- Ca2Ir4AlGe3 (space group P-4m2, tetragonal): DFT-r2SCAN distance to the convex hull 37 meV per atom, E_coh per atom 5.55 eV/atom, electronic density of states at the Fermi level N(EF) 0.38 per eV per atom, unrenormalised electronic heat capacity coefficient 9.0 mJ/(mol K²), volumetric mass density 10.16 g/cm³, formation energy E_f calculated with spin–orbit coupling (SOC) -0.743 eV/atom
- Ti2MnGa2 (space group P4/mbm): DFT-r2SCAN distance to the convex hull 39 meV per atom, E_coh per atom 4.06 eV/atom, electronic density of states at the Fermi level N(EF) 0.80 per eV per atom, unrenormalised electronic heat capacity coefficient 9.40 mJ/(mol K²), volumetric mass density 6.09 g/cm³
- Ca3Cu2Au9 (space group Immm, orthorhombic): DFT-r2SCAN distance to the convex hull 43 meV per atom, E_coh per atom 3.69 eV/atom, electronic density of states at the Fermi level N(EF) 0.23 per eV per atom, unrenormalised electronic heat capacity coefficient 7.6 mJ/(mol K²), volumetric mass density 11.89 g/cm³, formation energy E_f calculated with spin–orbit coupling (SOC) -0.493 eV/atom
- BaSrRu2Ge2 (space group P4mm, tetragonal): DFT-r2SCAN distance to the convex hull 10 meV per atom, E_coh per atom 4.54 eV/atom, electronic density of states at the Fermi level N(EF) 0.38 per eV per atom, unrenormalised electronic heat capacity coefficient 5.28 mJ/(mol K²), volumetric mass density 6.32 g/cm³
- zirconium trialuminide (ZrAl3) (space group Pmmn, orthorhombic): DFT-r2SCAN distance to the convex hull 43 meV per atom, E_coh per atom 4.60 eV/atom, electronic density of states at the Fermi level N(EF) 0.30 per eV per atom, unrenormalised electronic heat capacity coefficient 2.80 mJ/(mol K²), volumetric mass density 4.12 g/cm³; vs measured: ZrAl3 (I4/mmm): density 4.098 g/cm³ (X-ray density); ZrAl3 (tetragonal, I4/mmm): Sommerfeld coefficient 2.7 mJ/(mol K²)
- YScZr (space group C2/m, monoclinic): DFT-r2SCAN distance to the convex hull 107 meV per atom, E_coh per atom 4.51 eV/atom, electronic density of states at the Fermi level N(EF) 1.11 per eV per atom, unrenormalised electronic heat capacity coefficient 7.83 mJ/(mol K²), volumetric mass density 4.66 g/cm³
- CoTi3S6 (space group P6322, hexagonal): DFT-r2SCAN distance to the convex hull 85 meV per atom, E_coh per atom 4.97 eV/atom, electronic density of states at the Fermi level N(EF) 0.38 per eV per atom, unrenormalised electronic heat capacity coefficient 9.0 mJ/(mol K²), volumetric mass density 3.80 g/cm³; vs measured: Co0.3333TiS2 (alloy): Sommerfeld coefficient 30 mJ/(mol K²)
- Ni4PdN (space group C2/c): DFT-r2SCAN distance to the convex hull 60 meV per atom, E_coh per atom 4.54 eV/atom, electronic density of states at the Fermi level N(EF) 0.81 per eV per atom, unrenormalised electronic heat capacity coefficient 11.46 mJ/(mol K²), volumetric mass density 9.21 g/cm³
- LiBa2Cu3Sb4 (space group P-4m2, tetragonal): DFT-r2SCAN distance to the convex hull 0.0 meV per atom, E_coh per atom 3.40 eV/atom, electronic density of states at the Fermi level N(EF) 0.35 per eV per atom, unrenormalised electronic heat capacity coefficient 8.4 mJ/(mol K²), volumetric mass density 6.59 g/cm³, formation energy E_f calculated with spin–orbit coupling (SOC) -0.652 eV/atom
- Sc3Pt4Zn (space group P4/mmm): DFT-r2SCAN distance to the convex hull 27 meV per atom, E_coh per atom 5.69 eV/atom, electronic density of states at the Fermi level N(EF) 0.40 per eV per atom, unrenormalised electronic heat capacity coefficient 7.52 mJ/(mol K²), volumetric mass density 12.14 g/cm³, formation energy E_f calculated with spin–orbit coupling (SOC) -1.131 eV/atom
- Ni6Cu5Zn (space group Immm, orthorhombic): DFT-r2SCAN distance to the convex hull 66 meV per atom, E_coh per atom 4.05 eV/atom, electronic density of states at the Fermi level N(EF) 0.78 per eV per atom, unrenormalised electronic heat capacity coefficient 22.2 mJ/(mol K²), volumetric mass density 9.25 g/cm³
- palladium silicide (Pd2Si) (space group R-3m, rhombohedral): DFT-r2SCAN distance to the convex hull 85 meV per atom, E_coh per atom 4.89 eV/atom, electronic density of states at the Fermi level N(EF) 0.22 per eV per atom, unrenormalised electronic heat capacity coefficient 1.53 mJ/(mol K²), volumetric mass density 9.00 g/cm³; vs measured: Pd2Si (P-62m): Sommerfeld coefficient 1.659 mJ/(mol K²) (low-temperature specific heat), density 9.59 g/cm³
- niobium ditelluride (NbTe2) (space group Fmm2, orthorhombic): r2SCAN+rVV10 distance to the convex hull 11 meV per atom, E_coh per atom 4.46 eV/atom, electronic density of states at the Fermi level N(EF) 0.38 per eV per atom, unrenormalised electronic heat capacity coefficient 2.73 mJ/(mol K²), volumetric mass density 6.86 g/cm³, formation energy E_f calculated with spin–orbit coupling (SOC) -0.532 eV/atom; vs measured: NbTe2 (C2/m): Sommerfeld coefficient 3 mJ/(mol K²), density 7.6 g/cm³
- Hf3Se4 (space group P63/m, hexagonal): DFT-r2SCAN distance to the convex hull 43 meV per atom, E_coh per atom 5.55 eV/atom, electronic density of states at the Fermi level N(EF) 0.20 per eV per atom, unrenormalised electronic heat capacity coefficient 3.29 mJ/(mol K²), volumetric mass density 8.30 g/cm³, formation energy E_f calculated with spin–orbit coupling (SOC) -1.381 eV/atom
- Ca2InSn5 (space group Pbam): DFT-r2SCAN distance to the convex hull 49 meV per atom, E_coh per atom 3.23 eV/atom, electronic density of states at the Fermi level N(EF) 0.45 per eV per atom, unrenormalised electronic heat capacity coefficient 8.56 mJ/(mol K²), volumetric mass density 6.18 g/cm³, formation energy E_f calculated with spin–orbit coupling (SOC) -0.370 eV/atom
- Hf4InGaC2 (space group P-6m2, hexagonal): DFT-r2SCAN distance to the convex hull 21 meV per atom, E_coh per atom 6.57 eV/atom, electronic density of states at the Fermi level N(EF) 0.24 per eV per atom, unrenormalised electronic heat capacity coefficient 4.56 mJ/(mol K²), volumetric mass density 11.33 g/cm³, formation energy E_f calculated with spin–orbit coupling (SOC) -0.834 eV/atom
- Hf4CO (space group I41md, tetragonal): DFT-r2SCAN distance to the convex hull 69 meV per atom, E_coh per atom 7.27 eV/atom, electronic density of states at the Fermi level N(EF) 0.29 per eV per atom, unrenormalised electronic heat capacity coefficient 4.02 mJ/(mol K²), volumetric mass density 13.04 g/cm³, formation energy E_f calculated with spin–orbit coupling (SOC) -1.289 eV/atom
- Cu2Ga (space group Pnma): DFT-r2SCAN distance to the convex hull 34 meV per atom, E_coh per atom 3.63 eV/atom, electronic density of states at the Fermi level N(EF) 0.24 per eV per atom, unrenormalised electronic heat capacity coefficient 1.71 mJ/(mol K²), volumetric mass density 8.74 g/cm³
- TiRhAl5 (space group P4/mmm, tetragonal): DFT-r2SCAN distance to the convex hull 23 meV per atom, E_coh per atom 4.62 eV/atom, electronic density of states at the Fermi level N(EF) 0.36 per eV per atom, unrenormalised electronic heat capacity coefficient 5.88 mJ/(mol K²), volumetric mass density 4.24 g/cm³
- MoFePt4 (space group C2/m, monoclinic): DFT-r2SCAN distance to the convex hull 42 meV per atom, E_coh per atom 5.81 eV/atom, electronic density of states at the Fermi level N(EF) 0.54 per eV per atom, unrenormalised electronic heat capacity coefficient 7.62 mJ/(mol K²), volumetric mass density 17.42 g/cm³, formation energy E_f calculated with spin–orbit coupling (SOC) -0.290 eV/atom
- Au6Zn (space group R-3m, rhombohedral): DFT-r2SCAN distance to the convex hull 43 meV per atom, E_coh per atom 3.19 eV/atom, electronic density of states at the Fermi level N(EF) 0.28 per eV per atom, unrenormalised electronic heat capacity coefficient 4.55 mJ/(mol K²), volumetric mass density 17.27 g/cm³, formation energy E_f calculated with spin–orbit coupling (SOC) -0.044 eV/atom
- Zr5InBi3 (space group P63/mcm, hexagonal): DFT-r2SCAN distance to the convex hull 0.0 meV per atom, E_coh per atom 4.67 eV/atom, electronic density of states at the Fermi level N(EF) 0.41 per eV per atom, unrenormalised electronic heat capacity coefficient 8.73 mJ/(mol K²), volumetric mass density 9.56 g/cm³, formation energy E_f calculated with spin–orbit coupling (SOC) -0.446 eV/atom
- SmFeSi (space group P4/nmm, tetragonal): DFT-r2SCAN distance to the convex hull 62 meV per atom, electronic density of states at the Fermi level N(EF) 0.68 per eV per atom, unrenormalised electronic heat capacity coefficient 4.83 mJ/(mol K²), volumetric mass density 6.82 g/cm³, net magnetic moment excluding 4f moments 0.00 μB per formula unit
- SmNiGa4 (space group Cmcm, orthorhombic): DFT-r2SCAN distance to the convex hull 18 meV per atom, electronic density of states at the Fermi level N(EF) 0.31 per eV per atom, unrenormalised electronic heat capacity coefficient 4.38 mJ/(mol K²), volumetric mass density 7.85 g/cm³